* Ti2NiAl3 [P63/mmc]: r2SCAN meta-GGA formation energy -0.54 eV atom⁻¹
* S4 Se4 Sn3 W1 [R3m]: r2SCAN meta-GGA formation energy -0.41 eV atom⁻¹
* Al4 Au4 Ti1 Zr3 [C2/m]: PET-OMat-S (machine-learned potential) formation energy -0.60 eV atom⁻¹
* Cl6 In1 Lu1 [C2/m]: rev-vdW-DF2 formation energy -1.82 eV atom⁻¹
* F2 O2 Sb1 Y1 [P-4m2]: r2SCAN meta-GGA formation energy -2.91 eV atom⁻¹
* CsPt2B2 [C2/m]: r2SCAN meta-GGA formation energy -0.43 eV atom⁻¹
* P1 S2 Se1 Zn1 [P-1]: r2SCAN+D3(BJ) formation energy -0.52 eV atom⁻¹
* Sc3Se5 [P2], no spin: r2SCAN+rVV10 formation energy -1.80 eV atom⁻¹
* keatite (SiO2) [P43212]: r2SCAN meta-GGA formation energy -3.01 eV atom⁻¹ [lab value: SiO2 (alpha quartz, P3121): formation enthalpy = -910.7 kJ/mol, or -3.146 eV/atom (single crystal, 298.15 K)]
* YSc2Al [Immm]: r2SCAN meta-GGA formation energy -0.23 eV atom⁻¹
* C8H11N5 [P-1]: r2SCAN+rVV10 formation energy 0.10 eV atom⁻¹
* Ba2SnTe3 [C2/c]: r2SCAN+rVV10 formation energy -1.45 eV atom⁻¹
* ZrTa2Rh [P4mm]: r2SCAN meta-GGA formation energy -0.33 eV atom⁻¹
* Ag1 Cs2 Sb1 [Cmcm]: r2SCAN+rVV10 formation energy -0.50 eV atom⁻¹
* Ag3 Cd2 O6 Ru1 [C2/m]: r2SCAN meta-GGA formation energy -0.82 eV atom⁻¹
* Ca3 Ni2 Sn7 [Cmmm]: GGA-PBEsol formation energy -0.48 eV atom⁻¹
* Ag2 Ca3 P4 Sn2 [P-3m1]: TM (remark: doubtful: it includes the strain energy of another functional's geometry) formation energy -0.59 eV atom⁻¹
* Al2 Bi2 Ga1 In1 P2 [Amm2]: HSE06 hybrid DFT formation energy -0.19 eV atom⁻¹
* Li1 O2 Pu1 [P21/c]: r2SCAN+U formation energy -2.92 eV atom⁻¹
* Br1 I7 Mn3 [P3m1]: r2SCAN+U+rVV10 formation energy -0.65 eV atom⁻¹
* Nb1 Se3 Tl1 [Pnma]: r2SCAN+rVV10 formation energy -0.76 eV atom⁻¹
* Hf5Al3N [P63/mcm]: r2SCAN meta-GGA formation energy -0.74 eV atom⁻¹
* ScTe2 [Immm]: r2SCAN+rVV10 formation energy -1.15 eV atom⁻¹
* Y4AsP2 [Cmcm]: r2SCAN meta-GGA formation energy -1.56 eV atom⁻¹
* CaIr3Ge7 [R-3c]: r2SCAN meta-GGA formation energy -0.42 eV atom⁻¹
* Ca2CoNiO2 [I-42m]: GGA-PBEsol formation energy -1.41 eV atom⁻¹
* Ba2Ga2O5 [Pbca]: r2SCAN meta-GGA formation energy -2.54 eV atom⁻¹
* Sb3 Sc4 [C2/m]: r2SCAN meta-GGA formation energy -1.03 eV atom⁻¹
* Ag3 Au1 In2 [Amm2]: r2SCAN meta-GGA formation energy -0.08 eV atom⁻¹
* Al2 As2 In2 N1 P1 [C2]: r2SCAN meta-GGA formation energy -0.45 eV atom⁻¹
* C4 Hf1 Si1 Ta2 [P3m1]: r2SCAN meta-GGA formation energy -0.17 eV atom⁻¹
* SrRhTeO6 [P-31c]: r2SCAN meta-GGA formation energy -1.62 eV atom⁻¹